compound	symmetry	theory	formation energy [eV/atom]
Ba2TlTaO6	No. 225	DFT-r2SCAN	-2.7
Pb3SeTe2	No. 15	DFT-PBEsol	-0.4
PNO2F6	No. 65	SevenNet-0+D3(BJ) (machine-learned potential)	-1.8
Ba2Pd4Bi3As	No. 115	r2SCAN+rVV10	-0.7